When Nb₂TiYGe₂ in P4mm, no. 99 is calculated with DFT-HSE06, the cell volume V (Z = 1) is 114.2 Å³ and the volume per atom is 19.04 Å³.

We ran DFT-r2SCAN on InZn₂LiO₄ in R3̄m, no. 166 and found that its cell volume V (hexagonal axes, Z = 3) is 273.1 Å³.

We ran PET-MAD-S 1.6 (machine-learned potential) on Y₂Ag in P4/mmm, no. 123 and found that its cell volume V (Z = 2) is 162.4 Å³.

We ran HISS on Zn₂Ir₂La in I4/mmm, no. 139 and found that its cell volume V (Z = 2) is 186.2 Å³ and its volume per atom is 18.62 Å³.

We ran DFT-PBEsol on Co₃Ir₆ScZr₂ in C2/m, no. 12 and found that its cell volume V is 341.2 Å³ and its number of atoms in the cell is 24.

When V₇MnAg₇SiF₄₈ in C2/m, no. 12 is calculated with DFT-r2SCAN, the cell volume V (Z = 2) is 1861 Å³.

When LaBr₂Cl in Cmcm, no. 63 is calculated with DFT-r2SCAN, the cell volume V (16 atoms) is 499.9 Å³ and the volume per atom is 31.24 Å³.

When InLiNa₂Br₆ in R3, no. 146 is calculated with DFT (LDA), the cell volume V (hexagonal axes) is 803.9 Å³ and the number of formula units Z is 3.

We ran DFT-PBE on naquite (iron monosilicide) and found that its cell volume V (Z = 4) is 87.99 Å³ and its volume per atom is 11.00 Å³.

We ran r2SCAN+U on Mo₉CoBa₁₀O₄₀ in I4̄, no. 82 and found that its cell volume V (120 atoms) is 1999 Å³ and its volume per atom is 16.66 Å³.

When TlHP₂O₇ in P2₁/c, no. 14 is calculated with DFT-r2SCAN, the cell volume V is 568.5 Å³, the number of atoms in the cell is 44 and the volume per atom is 12.92 Å³.

We ran DFT-r2SCAN on Pd₁₆ScZr in C2/m, no. 12 and found that its cell volume V (Z = 2) is 552.0 Å³.